Calculated properties

When Zr substituting for Ni at the type-A NiSi2(111)/Si(111) interface (sheet concentration of 1.95×10¹⁴ atoms/cm²) is calculated with DFT (r2SCAN) (remark: another sort of site lies lower; an idealized interface; this method failed its lab check), the energy for Ni-site substitution in the NiSi2 interior with respect to the main interfacial site is 0.98 eV.